Computed values

Compound & Symmetry & Functional & Remark & Result \\
\hline
InU & P4/mmm & DFT-HSE06 & doubtful: it relaxed to a cell whose proportions differ from the given one's by over 8%; another spin order may be lower & net moment 3.16 μB/formula unit \\
B2Ca2O5 & P-1 & DFT-r2SCAN & - & net moment per formula unit 0.00 μB \\
CaPd6Sn & Fm-3m & DFT-r2SCAN & - & total spin moment per formula unit 0.00 μB \\
B5PtSc2Ti2 & Cmcm & DFT-r2SCAN & the magnetic order is undecided & total magnetic moment per formula unit 1.0 μB \\
Sc2MnAl3 & R-3m & DFT-r2SCAN & - & net moment per formula unit 0.00 μB \\
alpha′-CoFe & - & DFT-PBEsol & - & magnetic moment 4.43 μB per formula unit \\
MnO6SeSr & P312 & r2SCAN+U & - & total spin moment per formula unit 0.00 μB \\
ClOV & C2/m & TM & another spin order may be lower & total spin moment 2.00 μB/formula unit \\
BiLaOS2 & P4/nmm & rev-vdW-DF2 & - & net magnetic moment 0.00 μB per formula unit \\
Fr2MgSnTe4 & Fddd & r2SCAN+rVV10 & - & magnetic moment per formula unit 0.00 μB \\
ZnGaAsTe & Cc & r2SCAN+rVV10 & - & total spin moment 0.00 μB/formula unit \\
Co3Cu & I4/mmm & AM05 & another spin order may be lower & total spin moment 4.93 μB per formula unit \\
N6Si2Ti3 & P-3m1 & DFT-r2SCAN & - & magnetic moment 0.00 μB/formula unit \\
AlCuSeTe & Cc & DFT-HSE06 & - & total spin moment 0.00 μB/formula unit \\
Ba2FeLi & R3m & DFT-HSE06 & - & net magnetic moment 0.00 μB/formula unit \\
Sb2Zn & C2/c & DFT-r2SCAN & - & total magnetic moment 0.00 μB/formula unit \\
Fe7Co2Al3 & C2/m & DFT-r2SCAN & another spin order may be lower & magnetic moment per formula unit 18.89 μB \\
B8F32Ga7Re & P1 & DFT-r2SCAN & the magnetic order is undecided & total spin moment 6.00 μB/formula unit \\
Ga2NiSe4 & I-4 & DFT-HSE06 & another spin order may be lower & magnetic moment 2.00 μB/formula unit \\
O7SiTa2 & Cccm & r2SCAN+rVV10 & - & total magnetic moment 0.00 μB/formula unit \\
FeNi2Pt & Pmmm & DFT (LDA) & another spin order may be lower & total magnetic moment 4.07 μB/formula unit \\
Ge3OsSm & I4mm & DFT-r2SCAN & another spin order may be lower & net magnetic moment 5.66 μB/formula unit \\
BaLaPt2Sb2 & P-3m1 & DFT-r2SCAN & - & magnetic moment per formula unit 0.00 μB \\
BiGa2Sb2 & P3m1 & DFT-r2SCAN & - & magnetic moment 0.00 μB/formula unit \\
CuHf2Sb3 & P-4m2 & r2SCAN+rVV10 & - & total spin moment 0.00 μB per formula unit \\
AlRu3Sn2 & P-3m1 & DFT-r2SCAN & - & net magnetic moment 0.00 μB/formula unit \\
Ca2MnO6Ru & P21/c & DFT-r2SCAN & - & total spin moment 1.0 μB per formula unit \\
AgCo2Ru & P3m1 & DFT (LDA) & another spin order may be lower & magnetic moment per formula unit 3.0 μB \\
F13Sb4Tl & I-4 & DFT-r2SCAN & - & net magnetic moment 0.00 μB/formula unit \\
NaSrP & P63/mmc & DFT-r2SCAN & - & net magnetic moment 0.00 μB/formula unit \\
CoGe2MgO6 & C2/c & r2SCAN+U & - & magnetic moment 0.00 μB per formula unit \\
Fe3MnNi & I4mm & SOGGA & another spin order may be lower & net moment per formula unit 8.45 μB \\